Computed values

According to r2SCAN, LaPdPtGe2 (lanthanum palladium platinum germanide) in F222 (ordered F222 structure) has a D_calc of 9.946 g/cm^3, a mean nearest-neighbour distance of 2.684 angstrom, a unit cell dimension a of 6.203 angstrom, a lattice constant b of 10.11 angstrom and a c-axis length of 18.72 angstrom.
According to r2SCAN+rVV10, Au4S (gold sulfide) in P-1 has a D_calc of 14.21 g/cm^3, an energy above the convex hull of competing phases of 37 meV per atom, a cohesive energy Ec of 3.66 eV atom⁻¹ and a N(EF) of 0.19 per eV per atom.